Calculated properties

At the DFT (r2SCAN) level, SnIrGd (P-62m, hexagonal) shows a unit-cell volume of 193.0 Å³ and a number of atoms in the cell of 9.
At the DFT (r2SCAN) level, LuCoPb (P63/mmc) shows a unit cell volume (Z = 2) of 118.0 Å³.
According to DFT (r2SCAN), In2ZnRh4Y (P4/mmm, tetragonal) has a volume of the unit cell of 131.1 Å³ and a number of atoms in the cell of 8.
According to PET-OMAD-S (machine-learned potential), PbLaAgSeTe2 (Cmcm) has a unit cell volume of 688.8 Å³, a number of formula units Z of 4 and a volume per atom of 28.70 Å³.